Simulation summary

r²SCAN+U+rVV10 predicts that alpha-CrTl4I6 has a sizes of spin moments (with spin-orbit coupling, Cr) of 3.73 μB and a net spin moment (with spin-orbit coupling) of 4.01 μB per formula unit.

r²SCAN predicts that monoclinic AuPt3Hf4 [Pm, #6] has a states at Fermi level with spin-orbit coupling of 0.47 per eV per atom.